DFT results

r²SCAN+rVV10 run on Rb5As2Br2 (space group Cmce) finished: conduction-band density-of-states effective mass = 3.2 m_0, effective density of states in the conduction band at 300 K = 1.5e+20 cm^-3, E(next same-spin CB) − E(lowest CB) = 1.11 eV, mh* = 33 m_0, hole density-of-states effective mass = 12 m_0, valence band effective density of states Nv at 300 K = 1e+21 cm^-3
r²SCAN+rVV10 run on C12H10CuN6S2 (space group C2/c) finished: conduction-band density-of-states effective mass = 16 m_0, effective density of states in the conduction band at 300 K = 1.6e+21 cm^-3, E(next same-spin CB) − E(lowest CB) = 1.05 eV, mh* = 2.1 m_0, hole density-of-states effective mass = 4.3 m_0, valence band effective density of states Nv at 300 K = 2.2e+20 cm^-3
r²SCAN run on rhombohedral lanthanum tungsten nitride finished: conduction-band density-of-states effective mass = 3.1 m_0, effective density of states in the conduction band at 300 K = 1.4e+20 cm^-3, gap to the next-higher conduction band = 0.00 eV, mh* = 1.4 m_0, hole density-of-states effective mass = 3.2 m_0, valence band effective density of states Nv at 300 K = 1.5e+20 cm^-3
r²SCAN+rVV10 run on Cs2PbCd2S4 (space group C2/m) finished: conduction-band density-of-states effective mass = 1.0 m_0, effective density of states in the conduction band at 300 K = 2.5e+19 cm^-3, gap to the next-higher conduction band = 0.30 eV, mh* = 1.5 m_0, hole density-of-states effective mass = 2.5 m_0, valence band effective density of states Nv at 300 K = 1e+20 cm^-3